DFT results

Al₂PdLa (Cmcm), element: H by r2SCAN → average binding energy Eb of H in the voids of the host lattice 0.72 eV/atom, ΔV/V0 on H insertion 3.1 %, E_hull of the H-filled phase (that phase excluded from the hull) -18 meV/atom, magnitude of ΔV per incorporated H atom 1.3 Å³, average binding energy per inserted H atom 0.72 eV
C15 Rh₂La (Fd3̄m), element: H by r2SCAN → average binding energy Eb of H in the voids of the host lattice 0.23 eV/atom, ΔV/V0 on H insertion 23.2 %, hydrogen uptake in atoms per formula unit 3, E_hull of the H-filled phase (that phase excluded from the hull) 67 meV/atom, volume increase per H atom 4.3 Å³